Calculated properties

lithium chromium chloride (Li2CrCl4) in Cmmm, #65 by DFT (PBE) → volume of the unit cell (14 atoms) 289.1 Å³
Cu4La2As3P in Amm2, #38 by MACE-MPA-0 (machine-learned potential) → volume of the conventional unit cell (20 atoms) 366.8 Å³